* Hf2I3Br3 (P-62m): r2SCAN+rVV10 calculated electronic band gap 0.1 eV
* Mg-Sc-Ti compound MgScTi (I4mm): hybrid DFT (HSE06) calculated electronic band gap 0.0 eV
* WMoSeS3 (P-6m2): r2SCAN+rVV10 calculated electronic band gap 0.8 eV
* potassium copper iridium hydride (K2CuIrH6) (P-3m1), (11-20) surface plane, 8.4 Å thick: hybrid DFT (HSE06) calculated electronic band gap 2.4 eV